1. NpO₆Rb₂Tl [I4/mmm, No. 139], 237Np Mössbauer spectrum: r²SCAN isomer shift against NpAl2 (Np) -77 mm/s, quadrupole coupling (Np) -61.27 mm/s, field gradient Vzz (Np) -31.3 ×10²¹ V/m², field gradient's asymmetry (Np) 0.00
2. CsCuNpTe₃ [Cmcm, No. 63], 237Np Mössbauer spectrum: r²SCAN+rVV10 isomer shift against NpAl2 (Np) 7 mm/s